First-principles data

- Y2AuGa3 (P3m1): r2SCAN (remark: metallic, and in good metals electrons carry most of the heat) bulk over shear modulus 1.61, longitudinal sound speed 4.49 km/s, transverse sound speed 2.62 km/s, mean sound speed 2.90 km/s, Debye temperature 315 K, minimum lattice thermal conductivity 0.72 W/(m K)